Simulation summary

Compound & Symmetry & System & Theory & Theoretical electronic band gap [eV] \\
\hline
tetragonal ZrHfN2 & P4/mmm & at the lattice parameters of HfTiN2 & LAK & 0.00 \\